Calculated properties

| compound | space group | case | theory | result |
|---|---|---|---|---|
| Cs4BeSb2 | R-3m | - | DFT-PBEsol | compression modulus 12 GPa |
| In2TiO5 | Pnma | F on O's site, site 4c at 0.37 0.25 0.15 | DFT-HSE06 | E(+/0) - E_VBM 3.69 eV; donor ionization energy (+/0) 0.00 eV |